We ran DFT-r2SCAN on Al2CaSi6O16 in P1, #1 and found that its average volume per atom is 13.3 Å³ per atom.
We ran DFT-r2SCAN on P(i)^{×} in Rh2SrP2 in I4/mmm, #139 (25-atom host supercell) and found that its max. displacement of host atoms is 0.449 Å.
When UMn6Ge6 in P6/mmm is calculated with DFT-r2SCAN, the calculated density is 8.62 g/cm3, the energy above the lowest-energy combination of other phases is 62 meV atom⁻¹, the cohesive energy Ec is 3.89 eV atom⁻¹ and the electronic DOS g(EF) is 0.40 per eV per atom.
When Pt3TeSSe4 in P3m1, #156 (+2% biaxial (0001) strain at constant perpendicular cell length) is calculated with HSEsol, the calculated electronic band gap is 0.00 eV.